At the r²SCAN level, SrAg2GeSe2S2 (C2) shows an electron DOS mass m_de of 0.28 m_e, a CB effective density of states at room temperature of 3.8e+18 per cm³, an energy difference between the first and second conduction bands of 1.52 eV, an effective mass (holes) of 0.41 m_e, a density-of-states mass m_d* for holes of 0.44 m_e and a VB effective density of states at room temperature of 7.3e+18 per cm³.
According to r²SCAN, K2NaAsO4 (P2_1/m) has an electron DOS mass m_de of 0.48 m_e, a CB effective density of states at room temperature of 8.2e+18 per cm³, an energy difference between the first and second conduction bands of 1.89 eV, an effective mass (holes) of 5.5 m_e, a density-of-states mass m_d* for holes of 10 m_e and a VB effective density of states at room temperature of 8e+20 per cm³.
According to r²SCAN, Cs2U3HfO12 (R-3m) has an electron DOS mass m_de of 15 m_e, a CB effective density of states at room temperature of 1.5e+21 per cm³, an energy difference between the first and second conduction bands of 0.01 eV, an effective mass (holes) of 2.2 m_e, a density-of-states mass m_d* for holes of 5.0 m_e and a VB effective density of states at room temperature of 2.8e+20 per cm³.
According to r2SCAN+rVV10, C22H32CuF2N4O6 (P-1) has an electron DOS mass m_de of 13 m_e, a CB effective density of states at room temperature of 1.1e+21 per cm³, a ΔE to next CB (same spin) of 0.99 eV, an E_CBM(opposite spin) − E_CBM of 1.01 eV, a density-of-states mass m_d* for holes of 11 m_e and a VB effective density of states at room temperature of 9.1e+20 per cm³.
According to r2SCAN+rVV10, C9H11N3O2S (Cc) has an electron DOS mass m_de of 6.2 m_e, a CB effective density of states at room temperature of 3.9e+20 per cm³, an energy difference between the first and second conduction bands of 0.00 eV, an effective mass (holes) of 14 m_e, a density-of-states mass m_d* for holes of 11 m_e and a VB effective density of states at room temperature of 9.8e+20 per cm³.
According to r2SCAN+rVV10, C7H9ClN4O4S (P-1) has an electron DOS mass m_de of 2.6 m_e, a CB effective density of states at room temperature of 1.1e+20 per cm³, an energy difference between the first and second conduction bands of 0.21 eV, an effective mass (holes) of 19 m_e, a density-of-states mass m_d* for holes of 16 m_e and a VB effective density of states at room temperature of 1.6e+21 per cm³.
At the r2SCAN+U level, Na2Li3CoO4 (Pnnm) shows an electron DOS mass m_de of 27 m_e, a CB effective density of states at room temperature of 3.6e+21 per cm³, a ΔE to next CB (same spin) of 0.00 eV, an effective mass (holes) of 20 m_e, a density-of-states mass m_d* for holes of 21 m_e and a VB effective density of states at room temperature of 2.4e+21 per cm³.
According to r2SCAN+rVV10, YCuSnTe3 (Pnma) has an electron DOS mass m_de of 1.3 m_e, a CB effective density of states at room temperature of 3.6e+19 per cm³, an energy difference between the first and second conduction bands of 0.00 eV, an effective mass (holes) of 0.59 m_e, a density-of-states mass m_d* for holes of 1.8 m_e and a VB effective density of states at room temperature of 5.8e+19 per cm³.
At the r²SCAN level, KLiTmF5 (P2_1/c) shows an electron DOS mass m_de of 0.61 m_e, a CB effective density of states at room temperature of 1.2e+19 per cm³ and an energy difference between the first and second conduction bands of 0.87 eV.
According to r2SCAN+rVV10, Ba2CaGa2As4 (C2/m) has an electron DOS mass m_de of 0.50 m_e, a CB effective density of states at room temperature of 8.9e+18 per cm³, an energy difference between the first and second conduction bands of 0.73 eV, an effective mass (holes) of 0.69 m_e, a density-of-states mass m_d* for holes of 1.7 m_e and a VB effective density of states at room temperature of 5.5e+19 per cm³.
According to r2SCAN+rVV10, KCeS2 (R-3m) has an electron DOS mass m_de of 3.0 m_e, a CB effective density of states at room temperature of 1.3e+20 per cm³, a ΔE to next CB (same spin) of 0.02 eV, an E_CBM(opposite spin) − E_CBM of 0.17 eV, an effective mass (holes) of 32 m_e and a density-of-states mass m_d* for holes of 21 m_e.
According to r2SCAN+rVV10, YAuS2 (P63/mmc) has an electron DOS mass m_de of 1.7 m_e, a CB effective density of states at room temperature of 5.5e+19 per cm³, an energy difference between the first and second conduction bands of 0.55 eV, an effective mass (holes) of 0.58 m_e, a density-of-states mass m_d* for holes of 0.96 m_e and a VB effective density of states at room temperature of 2.4e+19 per cm³.
According to r2SCAN+U, MgMnSnO4 (Imma) has an electron DOS mass m_de of 0.33 m_e, a CB effective density of states at room temperature of 4.7e+18 per cm³, a ΔE to next CB (same spin) of 2.19 eV, an effective mass (holes) of 2.9 m_e, a density-of-states mass m_d* for holes of 6.1 m_e and a VB effective density of states at room temperature of 3.8e+20 per cm³.
According to r²SCAN, SrGdCuSe2S (Cmcm) has an electron DOS mass m_de of 0.72 m_e, a CB effective density of states at room temperature of 1.5e+19 per cm³, a ΔE to next CB (same spin) of 0.52 eV, an effective mass (holes) of 1.0 m_e, a density-of-states mass m_d* for holes of 1.2 m_e and a VB effective density of states at room temperature of 3.4e+19 per cm³.
At the r2SCAN+rVV10 level, KOsH2Cl8 (P-1) shows an electron DOS mass m_de of 18 m_e, a CB effective density of states at room temperature of 1.9e+21 per cm³, a ΔE to next CB (same spin) of 0.00 eV, an effective mass (holes) of 6.4 m_e, a density-of-states mass m_d* for holes of 6.9 m_e and a VB effective density of states at room temperature of 4.6e+20 per cm³.